Ti2CoIrRh2 (space group P2/c) | r²SCAN (remark: doubtful: the cells may be in different spin or electronic states, so their differences needn't come from the stated change) | ΔH_mix relative to TiIrRh (P2/c) and TiCoRh (P2/c) 15.71 meV/atom